{"formula": "monoclinic Na₂Ag₂ThSe₄ (sodium silver thorium selenide)", "sg": "C2/m, no. 12", "xc": "r²SCAN+rVV10 shifted to the HSE06 gap", "refractive index at 589 nm approximately along c*": 2.71, "principal refractive index at 589 nm (10° from a)": 2.87, "b-axis refractive index at 589 nm": 2.87}
{"formula": "orthorhombic RbPaNpO₆ (rubidium protactinium neptunium oxide)", "sg": "Imma, no. 74", "xc": "r²SCAN shifted to the HSE06 gap", "n (E ∥ a, λ = 589 nm)": 1.98, "b-axis refractive index at 589 nm": 2.00, "refractive index at 589 nm for light polarized along c": 1.99}
{"formula": "trigonal Mg₄Sb₂O₉", "sg": "P3̄c1, no. 165", "xc": "r²SCAN shifted to the HSE06 gap", "n⊥c (λ = 589 nm)": 1.84, "refractive index at 589 nm for light polarized along c": 1.82}
{"formula": "rhombohedral Li₂AgVCl₆ (lithium silver vanadium chloride)", "sg": "R3, no. 146", "xc": "r²SCAN+U shifted to the HSE06 gap", "n⊥c (λ = 589 nm)": 1.95, "refractive index at 589 nm for light polarized along c": 1.96}